Calculated properties

Fe3Pd4Ni (I4/mmm) by EAM (force field) => unit cell volume (Z = 2) 212.9 Å³, volume per atom 13.31 Å³
SrC2N2Te2 (C2/c) by PET-OMAD-S (machine-learned potential) => unit cell volume (Z = 4) 644.5 Å³, volume per atom 23.02 Å³
TiGe3O8 (Immm) by GGA-PBEsol => volume of the unit cell (24 atoms) 232.6 Å³, volume per atom 9.692 Å³
W4IrPt3 (Fmm2) by GGA-PBEsol => unit cell volume (Z = 4) 477.7 Å³, volume per atom 14.93 Å³
Hf2Nb2CN2 (Imm2) by DFT-LDA => unit cell volume (Z = 2) 173.3 Å³, volume per atom 12.38 Å³
Co4P4Te3Se (Pc) by SevenNet-0 (machine-learned potential) => unit cell volume 389.3 Å³, number of atoms in the cell 24, volume per atom 16.22 Å³
GaInO3 (R3c) by GGA-PBE => unit-cell volume (hexagonal axes) 345.5 Å³, number of formula units Z 6, volume per atom 11.52 Å³
BiSn2Te4 (R-3m) by r2SCAN+rVV10 => cell volume (hexagonal axes) 692.2 Å³, number of atoms in the cell 21, volume per atom 32.96 Å³
CrMoN2 (P-3m1) by GGA-PBE => unit cell volume (4 atoms) 36.49 Å³
RuPtAgAl3 (Amm2) by HISS+SOC => cell volume V 175.4 Å³, number of formula units Z 2
La5SbBi4 (I4/m) by GGA-PBEsol => unit cell volume 696.8 Å³, number of atoms in the cell 20, volume per atom 34.84 Å³
LaHf2CoIr (Cmcm) by BEEF-vdW => volume of the conventional unit cell (Z = 4) 430.0 Å³
Tl2MoO6 (C2/c) by r²SCAN => volume of the unit cell (Z = 4) 508.3 Å³
BeZnSi2Sb3P (P1) by LC-ωPBE => cell volume V 181.1 Å³, number of atoms in the cell 8
NaAg3ZrSe4 (P-43m) by MACE-MPA-0+D3(BJ) (machine-learned potential) => cell volume V (Z = 1) 242.3 Å³
La4PdPt3P2As2O4 (Fmm2) by r²SCAN => conventional cell volume (64 atoms) 1177 Å³
CaZrH6 (Fm-3m) by PET-MAD-S 1.6 (machine-learned potential) => cell volume V (Z = 4) 578.5 Å³, volume per atom 18.08 Å³
RhSe2 (P42/mnm) by vdW-DF-cx => unit-cell volume (Z = 2) 122.6 Å³
La3Ta2N5O2 (I4/mmm) by MACE-MPA-0 (machine-learned potential) => cell volume V 346.0 Å³, number of formula units Z 2
SrLiP (P63/mmc) by r²SCAN => cell volume 133.1 Å³, number of formula units Z 2
Mn7ZnN2 (P4/mmm) by r²SCAN => unit cell volume (Z = 1) 121.4 Å³
Si6C4SnGe (Cm) by r²SCAN => unit-cell volume 356.7 Å³, number of formula units Z 2
LaY2Ru (Cmcm) by r²SCAN => volume of the conventional unit cell 459.0 Å³, number of atoms in the cell 16, volume per atom 28.69 Å³
MoPt4 (I4/mmm) by r2SCAN+SOC => conventional cell volume 152.2 Å³, number of formula units Z 2